{"formula": "rhombohedral yttrium indium selenide (YInSe2)", "sg": "R-3m, No. 166", "xc": "r2SCAN+rVV10", "electron density-of-states effective mass [mₑ]": 3.1, "conduction band effective density of states Nc at 300 K [cm^-3]": 1.4e+20, "energy separation to the next conduction band [eV]": 0.04, "hole effective mass [mₑ]": 0.23, "hole DOS effective mass [mₑ]": 0.26, "effective density of states for holes at T = 300 K [cm^-3]": 3.3e+18}
{"formula": "rhombohedral indium fluoride (InF3)", "sg": "R-3c, No. 167", "xc": "r2SCAN+rVV10", "mass per unit volume [g/cm^3]": 5.11, "E_coh per atom [eV/atom]": 4.13, "observed": "density = 4.39 g/cm³ (hexagonal, 298 K), cohesive energy = 4.31 eV per atom (heats of formation)"}
{"formula": "cubic nickel gallium antimonide (NiGaSb)", "sg": "F-43m, No. 216", "xc": "r2SCAN", "optical absorption per unit volume of a small spherical particle in water between 400 and 700 nm [μm²/μm³]": 11, "optical absorption per unit volume of a small spherical particle in water between 700 and 1350 nm [μm²/μm³]": 6.3}
{"formula": "tetragonal scandium rhodium zinc boride (Sc2Rh5ZnB2)", "sg": "P4/mbm, No. 127", "xc": "r2SCAN", "average Bader charge of Sc [e]": 1.64, "average Bader charge of Rh [e]": -0.67, "average Bader charge of Zn [e]": 0.27, "average Bader charge of B [e]": -0.10}
{"formula": "orthorhombic Nb-Mn-Co compound NbMnCo", "sg": "Imma, No. 74", "xc": "r2SCAN", "volume per atom [Å^3/atom]": 13.3}
{"formula": "rhombohedral Zr-Mn-Ir compound Zr2MnIr3", "sg": "R-3m, No. 166", "xc": "r2SCAN", "K0 [GPa]": 220}
{"formula": "tetragonal Ni-Pt-Al compound Ni3Pt4Al", "sg": "I4/mmm, No. 139", "xc": "r2SCAN", "electric field gradient Vzz at Al [×10²¹ V/m²]": -0.84, "asymmetry parameter η of the Al EFG tensor": 0.00, "magnitude of CQ(Al) [MHz]": 2.99, "position of the highest-frequency peak in the aluminum NQR spectrum [MHz]": 0.898}
{"formula": "cubic Pd-Ag-Zn-Ga compound PdAgZnGa", "sg": "F-43m, No. 216", "xc": "HSE06", "electronic DOS in a window of about ±0.2 eV centered on the Fermi energy [states/eV per atom]": 0.244, "mean Fermi speed [10⁵ m/s]": 13.70, "Hill shear modulus [GPa]": 29.97, "polycrystalline Young's modulus (Hill) [GPa]": 83.00, "elastic stiffness constant C11 [GPa]": 133.3, "elastic stiffness constant C12 [GPa]": 112.9}
{"formula": "C10H12IN5O3", "sg": "P21", "xc": "r2SCAN+rVV10", "energy above the convex hull [meV per atom]": 267, "E_coh per atom [eV/atom]": 4.69, "mass per unit volume [g/cm^3]": 2.15, "formation energy with SOC [eV/atom]": -0.201}
{"formula": "Si0.7La0.3O1.85 glass", "xc": "a learned potential", "ρ_mass [g/cm^3]": 3.531, "number density [atoms/nm³]": 66.655, "average cation CN": 4.871}
{"formula": "hexagonal Ba3(BO3)As", "sg": "P63/mmc, No. 194", "case": "As antisite on the O site, in the growth environment that most promotes this defect", "xc": "r2SCAN with HSE06 band edges", "ΔEf(q = 0) with the Fermi energy at the VBM [eV]": 2.32, "ΔEf(q = -1) with the Fermi energy at the VBM [eV]": 3.35}
{"formula": "ZnGe2O5", "sg": "C2/c", "xc": "optB88-vdW", "remark": "doubtful: it includes the strain energy of another functional's geometry", "formation energy [eV/atom]": -1.58}
{"formula": "rhombohedral titanium vanadium carbide (TiV2C2)", "sg": "R-3m, No. 166", "xc": "r2SCAN", "magnitude of CQ(V) [MHz]": 1.73, "position of the highest-frequency peak in the vanadium NQR spectrum [MHz]": 0.371, "electric field gradient Vzz at C [×10²¹ V/m²]": 0.16, "asymmetry parameter η of the C EFG tensor": 0.00}
{"formula": "tetragonal titanium tantalum oxide (Ti6Ta2O)", "sg": "I4/mmm, No. 139", "xc": "r2SCAN", "net spin moment [Bohr magnetons per atom]": 0.21}
{"formula": "hexagonal lanthanum beryllium silicide (LaBeSi)", "sg": "P63/mmc, No. 194", "xc": "r2SCAN", "mass per unit volume [g/cm^3]": 4.75, "ΔE vs. competing phases [meV per atom]": -16, "E_coh per atom [eV/atom]": 4.74, "total DOS at the Fermi energy [per eV per atom]": 0.48}
{"formula": "rhombohedral sodium protactinium arsenide (NaPaAs2)", "sg": "R-3m, No. 166", "xc": "r2SCAN+rVV10 shifted to the HSE06 gap", "n(0)": 3.32, "ion-clamped dielectric constant": 11.0, "refractive index at 589 nm": 5.28, "long-wavelength birefringence": 0.629, "birefringence Δn at 589 nm": 2.432, "optical absorption edge at 1 μm⁻¹ (direct transitions only) [eV]": 1.87}